Computed values

r2SCAN+rVV10 with HSE06 band edges run on AgBaTe3Y (Cmcm, No. 63), Co_Y (remark: further charges may be stable) finished: zero-phonon transition energy for hole capture by the q = -2 defect = 1.00 eV, structural relaxation energy after a defect of charge -2 captures a hole = 0.43 eV, ⟨ħω⟩ (h⁺ capture, initial q = -2) = 11 meV, lower bound on the Huang–Rhys factor S for hole capture in charge state -2 = 38.8, classical NMP hole-capture barrier (initial charge state -2) = 0.19 eV, emission peak energy for radiative hole capture in charge state -2 = 0.57 eV
r2SCAN with HSE06 band edges run on bixbyite In2O3, O_i finished: zero-phonon transition energy for electron capture by the q = +1 defect = 1.60 eV, structural relaxation energy after a defect of charge +1 captures an electron = 0.82 eV, mean phonon energy Eph for capture of an electron by the +1 charge state = 67 meV, lower limit of the Huang-Rhys parameter for electron capture at q = +1 = 12.3, emission maximum assuming radiative electron capture by a center of charge +1 = 0.78 eV
r2SCAN with HSE06 band edges run on orthorhombic CaO3Zr (Pnma, No. 62), Li_Ca finished: zero-phonon transition energy for electron capture by the q = 0 defect = 4.69 eV, structural relaxation energy after a defect of charge 0 captures an electron = 1.23 eV, mean phonon energy Eph for capture of an electron by the 0 charge state = 51 meV, lower limit of the Huang-Rhys parameter for electron capture at q = 0 = 24.1, classical electron capture barrier for charge state 0 = 2.42 eV, emission maximum assuming radiative electron capture by a center of charge 0 = 3.46 eV
r2SCAN with HSE06 band edges run on Ag2F6Hf (P-62m, No. 189), V_F, site 3g at 0.66 0 0.5 finished: zero-phonon transition energy for hole capture by the q = -1 defect = 3.36 eV, structural relaxation energy after a defect of charge -1 captures a hole = 0.95 eV, ⟨ħω⟩ (h⁺ capture, initial q = -1) = 34 meV, lower bound on the Huang–Rhys factor S for hole capture in charge state -1 = 27.6, classical NMP hole-capture barrier (initial charge state -1) = 1.52 eV, emission peak energy for radiative hole capture in charge state -1 = 2.41 eV
r2SCAN with HSE06 band edges run on monoclinic ZrO2 (P21/c), Pb on Zr's site (remark: further charges may be stable) finished: zero-phonon transition energy for hole capture by the q = -2 defect = 2.91 eV, structural relaxation energy after a defect of charge -2 captures a hole = 0.78 eV, ⟨ħω⟩ (h⁺ capture, initial q = -2) = 65 meV, lower bound on the Huang–Rhys factor S for hole capture in charge state -2 = 12.1, classical NMP hole-capture barrier (initial charge state -2) = 1.44 eV, emission peak energy for radiative hole capture in charge state -2 = 2.12 eV
r2SCAN with HSE06 band edges run on B6P (R-3m, No. 166), N_P finished: zero-phonon transition energy for hole capture by the q = -1 defect = 2.15 eV, structural relaxation energy after a defect of charge -1 captures a hole = 0.59 eV, ⟨ħω⟩ (h⁺ capture, initial q = -1) = 42 meV, lower bound on the Huang–Rhys factor S for hole capture in charge state -1 = 14.2, classical NMP hole-capture barrier (initial charge state -1) = 1.02 eV, emission peak energy for radiative hole capture in charge state -1 = 1.56 eV
r2SCAN with HSE06 band edges run on K3N11P6 (P4132, No. 213), V_K, site 4a at 0.38 0.38 0.38 (remark: further charges may be stable) finished: zero-phonon transition energy for electron capture by the q = 0 defect = 4.57 eV, structural relaxation energy after a defect of charge 0 captures an electron = 0.88 eV, mean phonon energy Eph for capture of an electron by the 0 charge state = 100 meV, lower limit of the Huang-Rhys parameter for electron capture at q = 0 = 8.8, classical electron capture barrier for charge state 0 = 3.89 eV, emission maximum assuming radiative electron capture by a center of charge 0 = 3.69 eV
r2SCAN+rVV10 with HSE06 band edges run on Cu2InAlTe4 (I-4), interstitial H finished: zero-phonon transition energy for hole capture by the q = 0 defect = 0.79 eV, structural relaxation energy after a defect of charge 0 captures a hole = 0.48 eV, ⟨ħω⟩ (h⁺ capture, initial q = 0) = 54 meV, classical NMP hole-capture barrier (initial charge state 0) = 0.05 eV
r2SCAN with HSE06 band edges run on monoclinic Ga2O3, Zn_Ga, site 4i at 0.09 0 0.29 (remark: further charges may be stable) finished: zero-phonon transition energy for electron capture by the q = 0 defect = 2.70 eV, structural relaxation energy after a defect of charge 0 captures an electron = 1.07 eV, mean phonon energy Eph for capture of an electron by the 0 charge state = 54 meV, lower limit of the Huang-Rhys parameter for electron capture at q = 0 = 19.9, classical electron capture barrier for charge state 0 = 0.62 eV, emission maximum assuming radiative electron capture by a center of charge 0 = 1.63 eV
r2SCAN with HSE06 band edges run on high-temperature clinoenstatite (MgSiO3) (C2/c), Ce on Mg's site, site 4e at 0 0.74 0.25 (remark: further charges may be stable) finished: zero-phonon transition energy for electron capture by the q = +2 defect = 4.60 eV, structural relaxation energy after a defect of charge +2 captures an electron = 1.00 eV, mean phonon energy Eph for capture of an electron by the +2 charge state = 88 meV, lower limit of the Huang-Rhys parameter for electron capture at q = +2 = 11.4, classical electron capture barrier for charge state +2 = 3.23 eV, emission maximum assuming radiative electron capture by a center of charge +2 = 3.60 eV
r2SCAN with HSE06 band edges run on ErNaS2 (R-3m, No. 166), V_Er (remark: further charges may be stable) finished: zero-phonon transition energy for electron capture by the q = -2 defect = 1.81 eV, structural relaxation energy after a defect of charge -2 captures an electron = 0.61 eV, mean phonon energy Eph for capture of an electron by the -2 charge state = 24 meV, lower limit of the Huang-Rhys parameter for electron capture at q = -2 = 25.2, classical electron capture barrier for charge state -2 = 0.59 eV, emission maximum assuming radiative electron capture by a center of charge -2 = 1.20 eV
r2SCAN with HSE06 band edges run on GaO5SrTa (C2/c, No. 15), Si_Ga (remark: further charges may be stable) finished: zero-phonon transition energy for hole capture by the q = 0 defect = 4.79 eV, structural relaxation energy after a defect of charge 0 captures a hole = 0.82 eV, ⟨ħω⟩ (h⁺ capture, initial q = 0) = 90 meV, lower bound on the Huang–Rhys factor S for hole capture in charge state 0 = 9.1, classical NMP hole-capture barrier (initial charge state 0) = 4.79 eV, emission peak energy for radiative hole capture in charge state 0 = 3.97 eV
r2SCAN with HSE06 band edges run on Sr2BiScO6 (P21/c), N on O's site, site 4e at 0.33 0.21 0.04 finished: zero-phonon transition energy for hole capture by the q = -1 defect = 2.26 eV, structural relaxation energy after a defect of charge -1 captures a hole = 0.87 eV, ⟨ħω⟩ (h⁺ capture, initial q = -1) = 53 meV, lower bound on the Huang–Rhys factor S for hole capture in charge state -1 = 16.4, classical NMP hole-capture barrier (initial charge state -1) = 0.56 eV, emission peak energy for radiative hole capture in charge state -1 = 1.39 eV
r2SCAN with HSE06 band edges run on niocalite Ca7FNbO17Si4, Al_Si, site 2a at 0.03 0.43 0.45 finished: zero-phonon transition energy for electron capture by the q = 0 defect = 4.49 eV, structural relaxation energy after a defect of charge 0 captures an electron = 1.30 eV, mean phonon energy Eph for capture of an electron by the 0 charge state = 60 meV, lower limit of the Huang-Rhys parameter for electron capture at q = 0 = 21.7, classical electron capture barrier for charge state 0 = 1.95 eV, emission maximum assuming radiative electron capture by a center of charge 0 = 3.19 eV
r2SCAN+rVV10 with HSE06 band edges run on AlInSb2 (P-4m2, No. 115), Sb_In (remark: further charges may be stable) finished: zero-phonon transition energy for hole capture by the q = 0 defect = 0.65 eV, structural relaxation energy after a defect of charge 0 captures a hole = 0.08 eV, emission peak energy for radiative hole capture in charge state 0 = 0.57 eV, emission bandwidth at 300 K for hole capture by a center of charge 0 = 0.15 eV
r2SCAN with HSE06 band edges run on Bi2Hf2PdRu (I-42d, No. 122), V_Hf (remark: further charges may be stable) finished: zero-phonon transition energy for electron capture by the q = -1 defect = 0.33 eV, structural relaxation energy after a defect of charge -1 captures an electron = 0.07 eV, emission maximum assuming radiative electron capture by a center of charge -1 = 0.26 eV, PL band width W(300 K) for electron capture by the -1 state = 0.14 eV
r2SCAN with HSE06 band edges run on spinel N4Sn3, C_N finished: zero-phonon transition energy for hole capture by the q = -1 defect = 1.26 eV, structural relaxation energy after a defect of charge -1 captures a hole = 0.33 eV, ⟨ħω⟩ (h⁺ capture, initial q = -1) = 45 meV, lower bound on the Huang–Rhys factor S for hole capture in charge state -1 = 7.3, classical NMP hole-capture barrier (initial charge state -1) = 0.66 eV, emission peak energy for radiative hole capture in charge state -1 = 0.93 eV
r2SCAN+rVV10 with HSE06 band edges run on CdCu2Se2SiTe2 (Fmm2, No. 42), In_Cd finished: zero-phonon transition energy for hole capture by the q = 0 defect = 1.03 eV, structural relaxation energy after a defect of charge 0 captures a hole = 0.34 eV, ⟨ħω⟩ (h⁺ capture, initial q = 0) = 20 meV, lower bound on the Huang–Rhys factor S for hole capture in charge state 0 = 17.6, classical NMP hole-capture barrier (initial charge state 0) = 0.34 eV, emission peak energy for radiative hole capture in charge state 0 = 0.68 eV
r2SCAN with HSE06 band edges run on CuAlCl4 (P-42c), interstitial Cu finished: zero-phonon transition energy for hole capture by the q = -1 defect = 2.59 eV
r2SCAN with HSE06 band edges run on NaCaSiO3(OH) (P21), N on O's site, site 2a at 0.29 0.69 0.29 finished: zero-phonon transition energy for electron capture by the q = 0 defect = 3.98 eV, structural relaxation energy after a defect of charge 0 captures an electron = 1.57 eV, mean phonon energy Eph for capture of an electron by the 0 charge state = 103 meV, lower limit of the Huang-Rhys parameter for electron capture at q = 0 = 15.3, classical electron capture barrier for charge state 0 = 0.92 eV, emission maximum assuming radiative electron capture by a center of charge 0 = 2.41 eV
r2SCAN with HSE06 band edges run on AsBBa3O3 (P63/mmc, No. 194), N_O (remark: further charges may be stable) finished: zero-phonon transition energy for electron capture by the q = 0 defect = 1.66 eV, structural relaxation energy after a defect of charge 0 captures an electron = 0.65 eV, mean phonon energy Eph for capture of an electron by the 0 charge state = 65 meV, lower limit of the Huang-Rhys parameter for electron capture at q = 0 = 10.0, emission maximum assuming radiative electron capture by a center of charge 0 = 1.01 eV
r2SCAN with HSE06 band edges run on SrLaGaO4 (I4mm), Sr on La's site finished: zero-phonon transition energy for electron capture by the q = 0 defect = 3.94 eV, structural relaxation energy after a defect of charge 0 captures an electron = 1.09 eV, mean phonon energy Eph for capture of an electron by the 0 charge state = 46 meV, lower limit of the Huang-Rhys parameter for electron capture at q = 0 = 23.6, classical electron capture barrier for charge state 0 = 1.88 eV, emission maximum assuming radiative electron capture by a center of charge 0 = 2.86 eV
r2SCAN with HSE06 band edges run on zinc-blende GeSi (F-43m, No. 216), Mn_i finished: zero-phonon transition energy for hole capture by the q = 0 defect = 0.70 eV, structural relaxation energy after a defect of charge 0 captures a hole = 0.12 eV, ⟨ħω⟩ (h⁺ capture, initial q = 0) = 34 meV, lower bound on the Huang–Rhys factor S for hole capture in charge state 0 = 3.5, classical NMP hole-capture barrier (initial charge state 0) = 0.70 eV, emission peak energy for radiative hole capture in charge state 0 = 0.58 eV
r2SCAN with HSE06 band edges run on DyPS4 (I41/acd, No. 142), Mg_Dy, site 8a at 0 0.25 0.38 finished: zero-phonon transition energy for electron capture by the q = 0 defect = 2.44 eV, structural relaxation energy after a defect of charge 0 captures an electron = 0.52 eV, mean phonon energy Eph for capture of an electron by the 0 charge state = 37 meV, lower limit of the Huang-Rhys parameter for electron capture at q = 0 = 14.3, classical electron capture barrier for charge state 0 = 1.76 eV, emission maximum assuming radiative electron capture by a center of charge 0 = 1.92 eV
DD-RSH-CAM run on h-InO3Y, Mg_Y, site 2a at 0 0 0 (remark: further charges may be stable) finished: zero-phonon transition energy for electron capture by the q = 0 defect = 2.76 eV, structural relaxation energy after a defect of charge 0 captures an electron = 1.39 eV, mean phonon energy Eph for capture of an electron by the 0 charge state = 46 meV, lower limit of the Huang-Rhys parameter for electron capture at q = 0 = 30.2, classical electron capture barrier for charge state 0 = 0.34 eV, emission maximum assuming radiative electron capture by a center of charge 0 = 1.37 eV
r2SCAN with HSE06 band edges run on perovskite GaO3Y, N_O, site 8d at 0.2 0.55 0.7 finished: zero-phonon transition energy for electron capture by the q = 0 defect = 3.43 eV
r2SCAN with HSE06 band edges run on Ag2InAlO4 (P-3m1), O vacancy, site 2d at 1/3 2/3 0.09 (remark: further charges may be stable) finished: zero-phonon transition energy for electron capture by the q = +1 defect = 1.24 eV, structural relaxation energy after a defect of charge +1 captures an electron = 0.42 eV, mean phonon energy Eph for capture of an electron by the +1 charge state = 39 meV, lower limit of the Huang-Rhys parameter for electron capture at q = +1 = 11.0, classical electron capture barrier for charge state +1 = 0.39 eV, emission maximum assuming radiative electron capture by a center of charge +1 = 0.82 eV
r2SCAN+rVV10 with HSE06 band edges run on InLiSe2 (Pna21, No. 33), Mg_In finished: zero-phonon transition energy for electron capture by the q = 0 defect = 2.10 eV, structural relaxation energy after a defect of charge 0 captures an electron = 0.41 eV, mean phonon energy Eph for capture of an electron by the 0 charge state = 32 meV, lower limit of the Huang-Rhys parameter for electron capture at q = 0 = 12.9, classical electron capture barrier for charge state 0 = 1.75 eV, emission maximum assuming radiative electron capture by a center of charge 0 = 1.69 eV
r2SCAN with HSE06 band edges run on O4Rb2W (C2/m, No. 12), Ta_W (remark: further charges may be stable) finished: zero-phonon transition energy for electron capture by the q = 0 defect = 3.65 eV, structural relaxation energy after a defect of charge 0 captures an electron = 0.92 eV, mean phonon energy Eph for capture of an electron by the 0 charge state = 46 meV, lower limit of the Huang-Rhys parameter for electron capture at q = 0 = 20.0, classical electron capture barrier for charge state 0 = 2.01 eV, emission maximum assuming radiative electron capture by a center of charge 0 = 2.72 eV
r2SCAN with HSE06 band edges run on GaS5ScSr2 (Cmc21, No. 36), Zr_Sc (remark: further charges may be stable) finished: zero-phonon transition energy for hole capture by the q = 0 defect = 2.27 eV, structural relaxation energy after a defect of charge 0 captures a hole = 0.39 eV, ⟨ħω⟩ (h⁺ capture, initial q = 0) = 34 meV, lower bound on the Huang–Rhys factor S for hole capture in charge state 0 = 11.4, classical NMP hole-capture barrier (initial charge state 0) = 2.31 eV, emission peak energy for radiative hole capture in charge state 0 = 1.89 eV
r2SCAN+rVV10 with HSE06 band edges run on Janus SSeSn, N_S finished: zero-phonon transition energy for hole capture by the q = -1 defect = 0.91 eV, structural relaxation energy after a defect of charge -1 captures a hole = 0.48 eV, ⟨ħω⟩ (h⁺ capture, initial q = -1) = 18 meV, lower bound on the Huang–Rhys factor S for hole capture in charge state -1 = 26.5, classical NMP hole-capture barrier (initial charge state -1) = 0.10 eV, emission peak energy for radiative hole capture in charge state -1 = 0.43 eV
r2SCAN+rVV10 with HSE06 band edges run on Cu2MgSiTe4 (I-42m, No. 121), Fe_Mg (remark: further charges may be stable) finished: zero-phonon transition energy for hole capture by the q = -1 defect = 1.27 eV, structural relaxation energy after a defect of charge -1 captures a hole = 0.05 eV, emission peak energy for radiative hole capture in charge state -1 = 1.21 eV, emission bandwidth at 300 K for hole capture by a center of charge -1 = 0.12 eV